Simulation summary

CsCuMgS2 (space group Cmme) by r2SCAN+rVV10 => computed VBM–CBM gap 2.3 eV
TiRh4In3 (space group I4/mmm) by DFT-r2SCAN => shortest Rh–In bond length 2.71 Å, shortest Ti–Rh bond length 2.71 Å
HfVZn2 (space group R3m) by DFT-r2SCAN (remark: the magnetic order is undecided) => largest atom-resolved magnetic moment 2.48 μB, saturation magnetic polarisation J_s 0.11 T, magnitude of the spin polarization at the Fermi level 11 %
Rb2CaP4O12 (space group I-4) by DFT-HSE06 => computed smallest valence-to-conduction band separation at the same k-point 7.70 eV, computed band gap including spin-orbit coupling 7.61 eV
CrFe2Ni5 (space group I4/mmm) by optB86b-vdW (remark: doubtful) => magnetic moment per atom 0.6 μ_B/atom
Fe4GaAl5 (space group P4/mmm) by GAM => electronic density of states near the Fermi level (within about 0.4 eV) 0.843 states/eV per atom, spin polarisation in the vicinity of the Fermi level -34.95 %, largest local magnetic moment (spin contribution) 1.799 μB
MnCo4Pt3 (0001) surface (space group R-3m) by DFT-r2SCAN => surface energy γ 1.3 J/m^2
In3GaP4 (space group I-42m) by r2SCAN+rVV10 => formation enthalpy -0.4 eV per atom